Compound; Space group; Method; Result
orthorhombic LaLu3Te4F4; Imm2; PBEsol; conventional cell volume (Z = 2) 494.4 Å³
WSn3S5Se3; Pm; rVV10; unit cell volume (12 atoms) 293.3 Å³
orthorhombic La2PdIrIn4; Amm2; HSE06; volume of the unit cell (Z = 2) 376.1 Å³
IrPt2NiSi4; Pm; SevenNet-0 (machine-learned potential); "volume of the unit cell 115.4 Å³; number of formula units Z 1"
orthorhombic bismuth metasilicate; Cmc2_1; r2SCAN+rVV10; "unit-cell volume 439.0 Å³; number of formula units Z 4"
tetragonal AgReO4 (silver perrhenate); I4_1/a; PET-OMat-S (machine-learned potential); "unit cell volume 358.4 Å³; number of formula units Z 4"
monoclinic Sb2SiSe5; P2_1/m; r2SCAN+rVV10; "volume of the unit cell 446.4 Å³; number of atoms in the cell 16; volume per atom 27.90 Å³"
LaNi2B3; C2/m; PBE; "unit-cell volume 295.9 Å³; number of formula units Z 4"
orthorhombic Ga4Al2Sb5As; C222; PBEsol; cell volume (Z = 2) 531.2 Å³
tetragonal ZrTi2GeO8; I-4; AM05; "cell volume 239.6 Å³; number of atoms in the cell 24; volume per atom 9.983 Å³"
orthorhombic AgCuSn; Amm2; PBEsol; "cell volume V 108.1 Å³; number of atoms in the cell 6"
ZrAuIn; P63mc; r2SCAN; "unit cell volume (6 atoms) 126.5 Å³; volume per atom 21.09 Å³"